Y2TiVO6 (P21/c) / r²SCAN+U / mean Y on-site force constant: 206 N/m / mean Ti on-site force constant: 342 N/m / mean V on-site force constant: 262 N/m / mean O on-site force constant: 183 N/m
tetragonal ordered Mg0.5Hg0.5Te (I-42d) / r²SCAN+rVV10 / mean Mg on-site force constant: 80 N/m / mean Hg on-site force constant: 62 N/m / mean Te on-site force constant: 99 N/m
cubic Cu3Mn (Pm-3m) / r2SCAN / mean Mn on-site force constant: 134 N/m / mean Cu on-site force constant: 98 N/m
tetragonal BiLa2 (I4/mmm) / r²SCAN+rVV10 / mean La on-site force constant: 63 N/m / mean Bi on-site force constant: 82 N/m